DFT results

r2SCAN gives AlRh2Sc2 in Immm an average volume per atom of 17.5 Å³/atom. PBEsol predicts that GePt2SiSr in P4/nmm (remark: doubtful: the cells may differ in a second way, such as a distortion that only some of them made, so their differences needn't come from the stated change) has a N(E) within ~0.4 eV of EF of 0.480 states/eV per atom. HSE06 gives NSnV3 in Pm-3m (remark: without LO-TO splitting) a maximum zone-center phonon frequency (no LO-TO splitting) of 648 1/cm. r²SCAN+U+rVV10 predicts that Br4CoCsRb in P21/m has a spacing between the uppermost valence band and the next one of like spin of 0.00 eV. r2SCAN predicts that Au2Pd3Ti2 in C2/m has a mean interband ε″ (800–2500 nm) of 34. r²SCAN+U predicts that CoO5Sn2 in Cmcm has a √⟨u²⟩ per Cartesian component for Co at 298 K of 0.073 Å, a √⟨u²⟩ per Cartesian component for Sn at 298 K of 0.060 Å and a √⟨u²⟩ per Cartesian component for O at 298 K of 0.087 Å. r2SCAN gives Co2CrMo in P4/mmm a magnetization of 0.27 T and a spin polarization at the Fermi level of -10 %. r²SCAN+rVV10 predicts that Cd2S4Si in Pnma has an enthalpy of formation of -0.78 eV atom⁻¹. r2SCAN gives BaO8P2Se in C2/m (biaxial ε∥ = -4.5%, (001) plane) an average volume per atom of 13.0 Å³/atom. r²SCAN shifted to the HSE06 gap gives LaO9Ta3 in P21/m a n at 589 nm along the indicatrix axis 14° from the crystallographic c axis of 2.10, a RI at 589 nm (vibration direction 16° from a) of 2.19 and a refractive index for 589 nm light polarised parallel to the b-axis of 2.23. r²SCAN with hybrid band edges predicts that amorphous Sc0.6Hf0.4O1.7 on 4H-SiC (remark: a learned potential made the glass; this method failed a lab check: barrier for electrons) has a conduction band offset (Sc0.6Hf0.4O1.7 minus 4H-SiC) of 0.77 eV. r²SCAN with HSE06 band edges gives a Te-on-Al antisite in Ag2Al2S3Te in C2 a zero-phonon line (ZPL) for electron capture at q = +1 of 1.46 eV, a Franck-Condon shift dFC for capture of an electron by a center of charge +1 of 0.49 eV, an avg. phonon energy (e⁻ capture at q = +1) of 22 meV, a HR factor S, lower limit (e⁻ capture, charge state +1) of 21.7, a classical electron capture barrier for charge state +1 of 0.49 eV and a photoluminescence peak energy for radiative recombination of a conduction-band electron with the defect in charge state +1 of 0.98 eV. r2SCAN predicts that Sr2MgPt4Si3 in P-4m2 (remark: metallic, and in good metals electrons carry most of the heat) has a ratio of bulk to shear moduli (K/G) of 3.81, a P-wave velocity VP of 4.09 km/s, a S-wave velocity VS of 1.80 km/s, a mean acoustic wave velocity of 2.04 km/s, a Debye temperature of 228 K and a minimum lattice contribution to the thermal conductivity of 0.60 W/(m·K). r2SCAN gives Rh2InGa in P4/mmm an enthalpy of formation of -0.56 eV atom⁻¹. r2SCAN predicts that BaAg2SiO4 in I222 has an avg. Bader charge (Ag) of 0.59 e, an avg. Bader charge (Ba) of 1.58 e, an avg. Bader charge (Si) of 3.29 e and an avg. Bader charge (O) of -1.51 e. r²SCAN+rVV10 gives Ba2MnS3 in Pnma an E above hull of 0.0 meV atom⁻¹, an E_coh of 4.90 eV atom⁻¹ and a mass density of 4.39 g cm⁻³. r2SCAN predicts that LaY2Mg in P4/mmm has an ε1 at 633 nm of -0.03 and an Im(ε) at 633 nm of 20. r2SCAN predicts that Pt3Sr2 in Immm has a strontium electric field gradient (Vzz) of -6.11 ×10²¹ V/m², an electric field gradient asymmetry η at the strontium nucleus of 0.37, an absolute value of eQV_zz/h at the strontium nucleus of 45.0 MHz and a position of the highest-frequency peak in the strontium NQR spectrum of 7.42 MHz. vdW-DF2 gives a (1 1 0)-oriented AgGa5Mg4 surface in P4/mmm (6.3 Å thick layer) (remark: doubtful: it includes the strain energy of another functional's geometry) a γ_surf of 0.36 J m⁻². r²SCAN+rVV10 with HSE06 band edges predicts that rhombohedral Bi2Se3(0001)/GaSe(0001) (P-6m2) has an Ev(Bi2Se3) - Ev(GaSe) of -0.30 eV. PET-OMat-S (machine-learned potential) predicts that Sr3CaNi4C4 in I-42m has an isotropic aggregate VS of 2.320 km/s and a θD from the mean sound velocity of 299.2 K. r2SCAN gives K2O3Zn2 in P21/c an E above hull of 1 meV atom⁻¹, an E_coh of 3.43 eV atom⁻¹ and a mass density of 4.12 g cm⁻³. r2SCAN gives the (110) surface of YF3 in Pm-3m a γ_surf of 0.80 J m⁻². r2SCAN gives AlAuCaGa in Cmc21 a stiffness coefficient c44 of 51.8 GPa, a stiffness coefficient c55 of 69.5 GPa and a stiffness coefficient c66 of 40.5 GPa.